First-principles data

According to r2SCAN+rVV10, P42/mnm MgF2(100) on F-43m CdTe(100), fit 2 has a W_sep of 0.347 J m-2, a minimum atom–atom distance between film and substrate of 2.50 angstrom and an interface dipole (ID) of 0.252 eV.

At the r2SCAN+rVV10 level, R-3m CdCN2(01-12) on R-3m RbNdS2(10-14) shows a W_sep of 0.59 J m-2, a minimum atom–atom distance between film and substrate of 2.43 angstrom and an interface dipole (ID) of 0.63 eV.

At the r2SCAN+rVV10 level, P6_3/mmc InGaO3 (11-20)/Pa-3 platinum diarsenide (100) shows a W_sep of 1.50 J m-2, a minimum atom–atom distance between film and substrate of 1.77 angstrom and an interface dipole (ID) of -1.06 eV.

According to r2SCAN+rVV10, I4/mmm OsAl2(001) on Pca21 HfO2(100) has a W_sep of 2.26 J m-2, a minimum atom–atom distance between film and substrate of 1.79 angstrom and an interface dipole (ID) of -1.33 eV.